Ca3Cu4Sn4 (space group C2/m), 119Sn Mössbauer spectrum
functional: r²SCAN
mean isomer shift δ with respect to CaSnO$_3$ or SnO$_2$: 1.85 mm/s

H2GaBr5 (space group P1)
functional: PET-OMat-S+D3(BJ) (machine-learned potential)
G$_{Hill}$: 5.16 GPa
isotropic Young's modulus in the Voigt–Reuss–Hill (VRH) scheme: 12.38 GPa
Poisson's ratio ν$_H$ in the Hill approximation: 0.199

Cu$_2$B$_2$S$_2$TeSe (space group C2, #5)
functional: AM05
remark: doubtful: it includes the strain energy of another functional's geometry
heat of formation: -0.09 eV atom⁻¹

Rh2O3(II)-type Fe2O3 (space group Pbcn)
functional: r2SCAN+U shifted to the HSE06 gap
a-axis refractive index at 589 nm: 2.56
RI at 589 nm (along b): 2.67
c-axis refractive index at 589 nm: 2.52
expt.: Fe2O3 (hematite, R-3c): refractive index 3.15 (at 589 nm, in the basal plane), refractive index 2.94 (at 589 nm, along c)

AlCu2Dy (space group P63/mmc, #194)
functional: r²SCAN
remark: 4f moments left out
net magnetization: 0.00 Bohr magnetons per atom

KCrV$_2$O$_7$ (space group P2/c, #13), 600 K
functional: r2SCAN+U
phonon thermal conductivity (κ$_{ph}$): 2.2 W/m·K
lattice thermal conductivity without isotope scattering: 2.2 W/m·K
lattice thermal conductivity at a grain size of 100 nm: 2.0 W/m·K
lattice heat diffusivity: 0.69 mm²/s
C$_V$/V: 3.13 MJ/(m³ K)
heat-capacity-weighted mean anharmonic linewidth relative to frequency (%): 4.0

La$_2$TaPt$_3$Si$_4$ (space group P$\bar{4}$m2, #115)
functional: r²SCAN
calculated band-gap energy (incl. SOC): 0.00 eV

LaMg$_2$Ru (space group Pnma, #62)
functional: r²SCAN
absolute value of the nuclear quadrupole coupling constant of magnesium: 10.6 MHz
highest-frequency Mg NQR line: 2.93 MHz
electric field gradient V$_{zz}$ at Ru: 14.5 ×10²¹ V/m²
EFG asymmetry parameter η at the Ru site: 0.18
absolute value of the nuclear quadrupole coupling constant of ruthenium: 161 MHz
highest-frequency Ru NQR line: 48.0 MHz

La$_2$RuRhP$_2$O$_2$ (space group P$\bar{4}$m2, #115)
functional: r²SCAN
Rh–P nearest-neighbor distance: 2.34 Å
Ru–P nearest-neighbor distance: 2.34 Å
La–O nearest-neighbor distance: 2.36 Å

Sr2BiS4 (space group Pbam)
functional: r2SCAN+rVV10
imaginary part of the dielectric constant due to interband transitions at 0.5 eV: 0.33
imaginary part of the dielectric constant due to interband transitions at 0.75 eV: 4.3
imaginary part of the dielectric constant due to interband transitions at 1 eV: 6.2
imaginary part of the dielectric constant due to interband transitions at 1.25 eV: 7.1
imaginary part of the dielectric constant due to interband transitions at 1.5 eV: 4.2
imaginary part of the dielectric constant due to interband transitions at 2 eV: 0.82

Sr3CeTh2P6 (space group C2/m)
functional: HSE06
calculated band gap E$_g$: 0.99 eV

Pd5Cu2Au (space group Immm)
functional: r²SCAN
volume per atom: 14.6 Å3/atom

RbSrNpCl$_6$ (space group P$\bar{3}$1c, #163)
functional: r2SCAN+rVV10
convex hull distance ΔE$_{hull}$: 89 meV per atom
cohesive energy of the solid: 4.27 eV atom⁻¹
density: 3.31 g/cc
formation energy E$_f$ calculated with spin–orbit coupling (SOC): -2.517 eV atom⁻¹

Ba$_2$Ti$_4$O$_9$F$_2$ (space group C2/m, #12), O$_{\mathrm{F}}$ center
functional: HSE06
(+/0) charge transition level above the VBM: 0.63 eV
donor ionization energy (+/0): 3.49 eV
acceptor ionization energy (0/-): 1.27 eV
(0/-) charge transition level below the CBM: 2.84 eV

chalcopyrite BeSnAs$_2$
functional: r²SCAN
Fröhlich polaron constant α of conduction electrons: 0.164
electron polaron binding energy E$_p$: 4.9 meV
electron polaron mass: 0.32 m_0
hole Fröhlich coupling constant: 0.144
binding energy of the hole polaron: 4.4 meV
polaron mass for holes: 0.27 m_0

Mg$_3$AsN (space group P4/mbm, #127), mobile electrons
functional: r2SCAN + SOC
S (900 K, doping 1e+18 cm⁻³): -639 μV K⁻¹
S (900 K, doping 1e+19 cm⁻³): -442 μV K⁻¹
S (900 K, doping 1e+20 cm⁻³): -252 μV K⁻¹
S (900 K, doping 1e+21 cm⁻³): -99 μV K⁻¹